Calculated properties

glassy Sn-Ga-Mg-O (cation ratio Sn:Ga:Mg = 71:16:13) was studied in r2SCAN+rVV10 (remark: a learned potential made the glass; this method failed its lab check; its conductivities tend to be low), where its Allen-Feldman thermal conductivity (600 K) equals 0.964 W/(m K).

rhombohedral Al₃Au₆Y₂ (space group R-3c) was studied in r2SCAN, where its width of hyperbolic range equals 0.00 eV and its mean interband ε2 from 800 to 2500 nm equals 47.

HfIr (space group P4/mmm) (on the lattice of NbIr) was studied in PET-OMat-S (machine-learned potential), where its elastic constant C44 equals 59.60 GPa, its Poisson's ratio (Hill average) equals 0.377, its longitudinal speed of sound in a polycrystal equals 4.429 km/s, its transverse speed of sound in a polycrystal equals 1.967 km/s and its elastic Debye temperature equals 261.2 K.

Within r2SCAN, triclinic PdYF₆ (space group P-1) is found to have a nearest neighbours (Pd–F) of 1.96 Å and a nearest neighbours (Y–F) of 2.14 Å.

Within r2SCAN, monoclinic Zn₂Sr₂Ba (space group C2/m) is found to have a calculated band gap of 0.0 eV.

Within r2SCAN+rVV10, triclinic C₂₀H₂₀CoN₆O₁₀ (space group P-1) is found to have a formation energy of -0.3 eV/atom.

orthorhombic InSc₂N (space group Cmcm) was studied in r2SCAN, where its calculated band gap equals 0.0 eV.

Within GW (G0W0 from r2SCAN), monoclinic Au₂CsCl₂I (space group P2₁/m) is found to have a calculated band gap of 2.2 eV.

Within HSE06, B on Si's site next to Si on N's site in beta-Si3N4 (space group P63/m) (remark: B_Si–Si_N can rearrange into a lower defect) is found to have a binding energy (positive if they attract) (B_Si(0) + Si_N(+2) → B_Si–Si_N(+2)) of 3.90 eV and a binding energy (positive if they attract) (B_Si(0) + Si_N(+1) → B_Si–Si_N(+1)) of 2.60 eV.

Within HSE06, the (20-1) facet of monoclinic PbAg₂O₂ (space group C2/c) (terminated by a half-occupied layer of PbO₂, with 2 Ag, PbO₂ and 2 Ag beneath, from the bulk band edges) is found to have a surface electron affinity of 4.1 eV.

K at the Ba position (K_Ba) in orthorhombic ZnBaF₄ (space group Cmc2₁) (in the growth that favours it most) was studied in r2SCAN with HSE06 band edges (remark: further charges may be stable), where its formation energy with Fermi level at valence band top (charge -1) equals 2.38 eV.

Within r2SCAN, Nb6VPt (space group Pm-3) is found to have an interband ε2 (0.5 eV) of 111, an interband ε2 (0.75 eV) of 70, an interband ε2 (1 eV) of 73, an interband ε2 (1.25 eV) of 57, an interband ε2 (1.5 eV) of 43 and an interband ε2 (2 eV) of 35.

rhombohedral CuFe₅P₆O₂₄ (space group R3) was studied in r2SCAN+U, where its electron mass (in the ab plane) equals 10 m_e and its electron mass (along c) equals 25 m_e.

Within r2SCAN, monoclinic WNbSrO₆ (space group P2₁/c) is found to have a calculated band gap of 0.8 eV.

Within r2SCAN, the (010) surface of Zr4CuSi4 (space group C2/m) (ending in Zr4CuSi4 over Zr4CuSi4) is found to have an outer atoms move out from slab middle (Zr) of -0.11 Å, an outer atoms move out from slab middle (Cu) of -0.07 Å and an outer atoms move out from slab middle (Si) of 0.03 Å.

Within r2SCAN, rhombohedral Al₂IrSr₂ (space group R-3m) is found to have a colour CIELAB (L*) of 76, a colour CIELAB (a*) of 1, a colour CIELAB (b*) of 13 and a colour CIELAB (C*) of 14.